DFT results

P$_{3}$O$_{6}$F$_{3}$ (R3m) by HSE06 hybrid DFT => computed band gap 7.60 eV
Ni$_{3}$RhTe$_{8}$ (C2/m) by r²SCAN+rVV10 => interband ε2 (0.5 eV) 68, interband ε2 (0.75 eV) 47, interband ε2 (1 eV) 37, interband ε2 (1.25 eV) 34, interband ε2 (1.5 eV) 30, interband ε2 (2 eV) 22
Y$_{3}$Rh$_{4}$Ga$_{2}$ (C2/m) by r2SCAN meta-GGA => colour CIELAB (L*) 78, colour CIELAB (a*) 0.00, colour CIELAB (b*) 2, colour CIELAB (C*) 2
Ba$_{6}$ZrS$_{8}$ (Fm$\bar{3}$m), n-type carriers by HSE06 + SOC => Seebeck coefficient at 300 K (doping 1e+18 per cm³) -544 μV/K, Seebeck coefficient at 300 K (doping 1e+19 per cm³) -347 μV/K, Seebeck coefficient at 300 K (doping 1e+20 per cm³) -164 μV/K, Seebeck coefficient at 300 K (doping 1e+21 per cm³) -44 μV/K
ScZr$_{2}$Fe$_{9}$ (R$\bar{3}$m) by r2SCAN meta-GGA => elastic constant (C11) 246 GPa, elastic constant (C12) 76.1 GPa, elastic constant (C13) 95.3 GPa, elastic constant (C33) 264 GPa, elastic constant (C44) 70.5 GPa, elastic constant (C14) 7.6 GPa
Nb$_{2}$CSe$_{2}$ (R$\bar{3}$m) by r²SCAN+rVV10 => absorption of a small sphere in water (400 to 700 nm) 12 μm²/μm³, absorption of a small sphere in water (700 to 1350 nm) 6.3 μm²/μm³
Mg$_{3}$Pd$_{2}$Ga (Fd$\bar{3}$m) by r2SCAN meta-GGA => quadrupole coupling size (Pd) 93.3 MHz, highest NQR line (Pd) 28.0 MHz, field gradient Vzz (Ga) -4.70 ×10²¹ V/m², field gradient's asymmetry (Ga) 0.00, quadrupole coupling size (Ga) 19.4 MHz, highest NQR line (Ga) 9.71 MHz
BaCaCr2O8 (P-3m1) by r2SCAN meta-GGA => quadrupole coupling size (Ca) 3.38 MHz, highest NQR line (Ca) 0.724 MHz, field gradient Vzz (Cr) 1.04 ×10²¹ V/m², field gradient's asymmetry (Cr) 0.00, quadrupole coupling size (Cr) 3.76 MHz, highest NQR line (Cr) 1.88 MHz
gadolinium tungstate (Gd$_{2}$W$_{3}$O$_{12}$) (Pbcn) by r2SCAN meta-GGA => electron density of states mass 4.5 m_e, effective density of conduction states at 300 K 2.4e+20 per cm³, distance to the next conduction band of its spin 0.00 eV, hole mass 29 m_e, hole density of states mass 16 m_e, effective density of valence states at 300 K 1.6e+21 per cm³
Ba$_{3}$Bi$_{2}$ (R$\bar{3}$c) by r²SCAN+rVV10 => hole mass (in the ab plane) 1.4 m_e, hole mass (along c) 1.6 m_e
Yb$_{2}$Cr$_{2}$C$_{3}$ (C2/m) by r2SCAN meta-GGA => formation energy -0.25 eV/atom
TaGa (Cmcm) by r2SCAN meta-GGA => volume 16.2 Å³/atom
LaYO$_{2}$Te (I4mm), -2.4% biaxial strain in the (001) plane by r2SCAN meta-GGA => computed smallest direct gap 2.571 eV
Sc3CuS (Cmcm), (001) surface, ending in half a plane of ScCu over Sc by r2SCAN meta-GGA => tensile surface stress averaged over directions 0.0 N/m
Li$_{2}$MnPuSe$_{4}$ (P2/m) by r2SCAN meta-GGA => electrons per atom (filled shells, Mn 3d) 5.3, band centre from the Fermi level (filled shells, Mn 3d) -3.25 eV, electrons per atom (filled shells, Pu 6d) 2.4, electrons per atom (filled shells, Pu 5f) 5.1, band centre from the Fermi level (filled shells, Pu 5f) -1.62 eV, electrons per atom (filled shells, Se 4p) 4.8
ordered Ba$_{0.5}$Sr$_{0.5}$Al$_{2}$ (Imm2) by r2SCAN meta-GGA => plasma frequency 2.09 eV, rms Fermi velocity 5.74 ×10⁵ m/s, resistivity times mean free path 68.0 ×10⁻¹⁶ Ω m², lowest plasma frequency 1.59 eV, highest plasma frequency 2.63 eV, resistivity times mean free path along best axis 45.8 ×10⁻¹⁶ Ω m²